First-principles data

crystal; space group; system; theory; result
NaLi2CeI6; #146; -; r²SCAN+U; "calculated least direct gap 2.11 eV; calculated band gap with spin-orbit coupling 2.03 eV"
POCl3; #31; at 3 GPa; G0W0+BSE; "binding energy of the lowest direct exciton 2.226 eV; energy of the lowest bright exciton 7.273 eV; onset of strong absorption (10 per μm) 7.160 eV; reflectance at 589 nm 6.515 %; refractive index at 589 nm 1.685"